Crystal & Space group & Case & Method & Remark & Result \\
\hline
hexagonal BaAgZn & P6$_3$/mmc, #194 & - & r2SCAN & - & elastic constant (C11) 52.4 GPa; elastic constant (C12) 40.4 GPa; elastic constant (C13) 25.0 GPa; elastic constant (C33) 37.1 GPa; elastic constant (C44) 10.7 GPa \\
orthorhombic NiSeO$_4$ & Cmcm, #63 & - & r2SCAN+U & - & mean electron effective mass 0.47 m_e \\
TeSe & P1 & at 300 K & r2SCAN+rVV10 & - & frequency below which heat is carried (50%) 30 cm-1; frequency below which heat is carried (90%) 54 cm-1 \\
Cu2HfSTe2 & C2/m & - & PET-OMat-S (machine-learned potential) & without LO-TO splitting & highest zone-center phonon frequency 294 cm-1 \\
film of MgSe (100) on ScPtSb (100) & - & - & r2SCAN+rVV10 & - & work of separation 1.02 J/m²; shortest distance across 2.68 Å; interface dipole -0.865 eV \\
AuAsTe & P-1 & - & r2SCAN+rVV10 & - & states at the Fermi level per eV per atom of its element (Au 5d) 0.17; states at the Fermi level per eV per atom of its element (As 4s) 0.057; states at the Fermi level per eV per atom of its element (As 4p) 0.27; states at the Fermi level per eV per atom of its element (Te 5s) 0.012; states at the Fermi level per eV per atom of its element (Te 5p) 0.42 \\
Au6GaBi & P4/mmm & - & r2SCAN & - & width of hyperbolic range 0.00 eV; mean interband ε2 from 800 to 2500 nm 56 \\
SrMg2PtIn & I4mm & - & r2SCAN & - & unscreened plasma energy of free electrons 5.61 eV; least unscreened plasma energy over polarisations 5.47 eV; lowest plasmon 10.40 eV; plasmonic quality −ε1/ε2 at 633 nm 1.2; sunlight absorbed by an opaque piece 29 %; daylight through a 10 nm film 42 % \\
YSc6S8 & Fm-3m & - & r2SCAN & - & phonon-limited resistivity at 300 K 34.0 μΩ cm \\
La2NiPN & P21/m & - & r2SCAN & - & plasma frequency 1.11 eV; rms Fermi velocity 1.92 ×10⁵ m/s; resistivity times mean free path 80.3 ×10⁻¹⁶ Ω m²; lowest plasma frequency 0.88 eV; highest plasma frequency 1.40 eV; resistivity times mean free path along best axis 57.1 ×10⁻¹⁶ Ω m² \\
ZrFeSi & Pnma & - & r2SCAN & - & density 6.30 g/cm³; energy above competing phases -37 meV/atom; cohesive energy 5.71 eV/atom; states at Fermi level 0.25 per eV per atom \\
AgCuZn2Au2Si2Te8 & P1 & - & AMSET without the carriers' screening of phonons (r2SCAN's bands fitted to HSE06's, with spin-orbit coupling) & - & share of polar phonons in the pure crystal's scattering of holes at 600 K 95 %; ratio of the best axis's peak power factor with holes at 600 K by AMSET to the worst axis's at that doping 1.2; peak power factor with holes at 600 K by AMSET along the best axis 15.4 μW/(cm K²); conductivity with 10¹⁹ holes per cm³ at 600 K by AMSET 56 S/cm; mobility with 10¹⁹ holes per cm³ at 600 K by AMSET 35 cm²/(V s) \\